Calculated properties

Q: What does DFT (r2SCAN) give for the (010) orthorhombic Ti3Pt5 surface (space group Ibam) (terminated by half a plane of Pt over half a plane of Pt and Ti)?
A: The isotropic surface stress f (tensile positive) is 0.3 N/m.

Q: What does DFT (r2SCAN) give for ScAlN2 (space group Pmmm)?
A: The a is 3.006 Å, the b is 4.361 Å, the lattice constant c is 9.068 Å, the density ρ is 4.189 g/cm³ and the nearest-neighbor distance averaged over all atoms is 2.094 Å.